## Zr4InGe7 (space group I-4m2, no. 119)
DFT (r2SCAN) results
E_hull: 21 meV/atom
cohesion energy: 4.95 eV per atom
DOS at the Fermi level: 0.23 per eV per atom
γ_bare: 6.5 mJ/(mol K²)
crystal density: 7.32 g/cm3

## Mn2Pd3Sb (space group P-3m1, no. 164)
DFT (r2SCAN) results
E_hull: 48 meV/atom
cohesion energy: 4.01 eV per atom
DOS at the Fermi level: 0.37 per eV per atom
γ_bare: 5.22 mJ/(mol K²)
crystal density: 9.46 g/cm3
E_form (SOC): -0.451 eV per atom

## Bi4As3 (space group R-3m)
r²SCAN+rVV10 results
E_hull: 112 meV/atom
cohesion energy: 2.69 eV per atom
DOS at the Fermi level: 0.48 per eV per atom
γ_bare: 7.91 mJ/(mol K²)
crystal density: 9.10 g/cm3
E_form (SOC): 0.095 eV per atom

## TiSiS (space group P4/nmm, no. 129)
DFT (r2SCAN) results
E_hull: 40 meV/atom
cohesion energy: 5.17 eV per atom
DOS at the Fermi level: 0.22 per eV per atom
γ_bare: 1.56 mJ/(mol K²)
crystal density: 4.02 g/cm3

## Zr2PdGa (space group P4/mmm)
DFT (r2SCAN) results
E_hull: 119 meV/atom
cohesion energy: 5.16 eV per atom
DOS at the Fermi level: 0.89 per eV per atom
γ_bare: 8.40 mJ/(mol K²)
crystal density: 8.08 g/cm3

## Ta5Mo4Mn (space group P4/mmm)
DFT (r2SCAN) results
E_hull: 27 meV/atom
cohesion energy: 6.71 eV per atom
DOS at the Fermi level: 0.52 per eV per atom
γ_bare: 12.3 mJ/(mol K²)
crystal density: 13.79 g/cm3
E_form (SOC): -0.167 eV per atom

## Sc5Al (space group P4/mmm, no. 123)
DFT (r2SCAN) results
E_hull: 64 meV/atom
cohesion energy: 4.09 eV per atom
DOS at the Fermi level: 0.56 per eV per atom
γ_bare: 7.98 mJ/(mol K²)
crystal density: 2.99 g/cm3

## Y5GaTe4 (space group I4/m, no. 87)
r²SCAN+rVV10 results
E_hull: 7 meV/atom
cohesion energy: 4.94 eV per atom
DOS at the Fermi level: 0.36 per eV per atom
γ_bare: 8.4 mJ/(mol K²)
crystal density: 5.97 g/cm3
E_form (SOC): -1.456 eV per atom

## Ca3Al2Si4 (space group C2/m, no. 12)
DFT (r2SCAN) results
E_hull: 27 meV/atom
cohesion energy: 4.01 eV per atom
DOS at the Fermi level: 0.06 per eV per atom
γ_bare: 1.26 mJ/(mol K²)
crystal density: 2.48 g/cm3

## Sc2IrGa2 (space group P4/mbm, no. 127)
DFT (r2SCAN) results
E_hull: 80 meV/atom
cohesion energy: 4.97 eV per atom
DOS at the Fermi level: 0.48 per eV per atom
γ_bare: 5.65 mJ/(mol K²)
crystal density: 8.08 g/cm3
E_form (SOC): -0.793 eV per atom

## Nb4Fe4Si7 (space group I4/mmm, no. 139)
DFT (r2SCAN) results
E_hull: 0.0 meV/atom
cohesion energy: 5.67 eV per atom
DOS at the Fermi level: 0.50 per eV per atom
γ_bare: 17.5 mJ/(mol K²)
crystal density: 6.63 g/cm3

## Cs3Sr(BO3)2 (space group P-3m1, no. 164)
DFT (r2SCAN) results
E_hull: 42 meV/atom
cohesion energy: 5.10 eV per atom
DOS at the Fermi level: 0.50 per eV per atom
γ_bare: 14.0 mJ/(mol K²)
crystal density: 4.31 g/cm3

## YFeGe3 (space group Cmmm, no. 65)
DFT (r2SCAN) results
E_hull: 62 meV/atom
cohesion energy: 4.47 eV per atom
DOS at the Fermi level: 0.29 per eV per atom
γ_bare: 3.40 mJ/(mol K²)
crystal density: 6.48 g/cm3

## CaZnBi2 (space group P4/nmm, no. 129)
r²SCAN+rVV10 results
E_hull: 39 meV/atom
cohesion energy: 2.71 eV per atom
DOS at the Fermi level: 0.17 per eV per atom
γ_bare: 1.60 mJ/(mol K²)
crystal density: 8.03 g/cm3
E_form (SOC): -0.447 eV per atom

## NbV2Te6 (space group C2/m, no. 12)
r²SCAN+rVV10 results
E_hull: 73 meV/atom
cohesion energy: 3.99 eV per atom
DOS at the Fermi level: 0.31 per eV per atom
γ_bare: 6.66 mJ/(mol K²)
crystal density: 6.61 g/cm3
E_form (SOC): -0.471 eV per atom

## Sc4AgGa3 (space group P4/mmm, no. 123)
DFT (r2SCAN) results
E_hull: 28 meV/atom
cohesion energy: 4.01 eV per atom
DOS at the Fermi level: 0.58 per eV per atom
γ_bare: 11.04 mJ/(mol K²)
crystal density: 5.42 g/cm3

## Ca2CuZn3Ga4 (space group P-4m2)
DFT (r2SCAN) results
E_hull: 44 meV/atom
cohesion energy: 2.75 eV per atom
DOS at the Fermi level: 0.37 per eV per atom
γ_bare: 8.7 mJ/(mol K²)
crystal density: 5.55 g/cm3

## YCuAl2 (space group R-3m, no. 166)
DFT (r2SCAN) results
E_hull: 18 meV/atom
cohesion energy: 4.30 eV per atom
DOS at the Fermi level: 0.53 per eV per atom
γ_bare: 5.00 mJ/(mol K²)
crystal density: 4.79 g/cm3

## La4Pd2In5 (space group P2/m, no. 10)
DFT (r2SCAN) results
E_hull: 91 meV/atom
cohesion energy: 3.97 eV per atom
DOS at the Fermi level: 0.65 per eV per atom
γ_bare: 16.9 mJ/(mol K²)
crystal density: 7.36 g/cm3

## LaPdCuSb2 (space group P4/nmm, no. 129)
DFT (r2SCAN) results
E_hull: 46 meV/atom
cohesion energy: 4.17 eV per atom
DOS at the Fermi level: 0.48 per eV per atom
γ_bare: 5.65 mJ/(mol K²)
crystal density: 8.18 g/cm3
E_form (SOC): -0.763 eV per atom

## TiCu4Zn5 (space group P4/mmm, no. 123)
DFT (r2SCAN) results
E_hull: 14 meV/atom
cohesion energy: 2.90 eV per atom
DOS at the Fermi level: 0.31 per eV per atom
γ_bare: 7.3 mJ/(mol K²)
crystal density: 8.02 g/cm3

## Ag6Zn2Al (space group C2/c, no. 15)
DFT (r2SCAN) results
E_hull: 53 meV/atom
cohesion energy: 2.64 eV per atom
DOS at the Fermi level: 0.25 per eV per atom
γ_bare: 5.22 mJ/(mol K²)
crystal density: 9.07 g/cm3

## FeCo3 (space group P4/mmm, no. 123)
DFT (r2SCAN) results
E_hull: 110 meV/atom
cohesion energy: 4.71 eV per atom
DOS at the Fermi level: 0.62 per eV per atom
γ_bare: 5.84 mJ/(mol K²)
crystal density: 8.71 g/cm3

## Zr3Ti (space group P6_3/mmc, no. 194)
DFT (r2SCAN) results
E_hull: 43 meV/atom
cohesion energy: 5.40 eV per atom
DOS at the Fermi level: 0.82 per eV per atom
γ_bare: 7.72 mJ/(mol K²)
crystal density: 6.09 g/cm3